Simulation summary

| Crystal | Symmetry | Case | Theory | Minimum static SCPH frequency in the supercell at 300 K with a machine-learned potential corrected to r2SCAN [1/cm] | Lowest static phonon frequency among unit-cell-doubling modes at 300 K from SCPH using an r²SCAN-corrected interatomic potential [1/cm] | Static-limit frequency of the softest q = 0 optical phonon at 300 K from SCPH with a machine-learned force field corrected to r²SCAN [1/cm] | SCPH anharmonicity parameter σ at T = 300 K with quantum nuclear motion, using an interatomic potential corrected to the r2SCAN level | Vibrational free energy at 300 K from SCPH with an r2SCAN-corrected potential [meV atom⁻¹] | Vibrational entropy at 300 K from SCPH with an r2SCAN-corrected machine-learning potential [J/(mol K)] |
|---|---|---|---|---|---|---|---|---|---|
| SrPdHg$_4$ | Cmcm, no. 63 | temperature: 300 | self-consistent phonons (a learned potential corrected by r2SCAN, on DFT's structure as the potential relaxed it when warm) | 10 | 10 | 21 | 0.38 | -95.7 | 333.6 |